DFT results

According to DFT (r2SCAN), NiScY (C2/m, No. 12) has an E_hull of 51 meV/atom, an atomisation energy per atom of 4.53 eV atom⁻¹, a density of states at the Fermi level of 0.81 per eV per atom, a band value of the electronic specific heat coefficient of 5.73 mJ/(mol K²) and a crystal density of 4.80 g cm⁻³.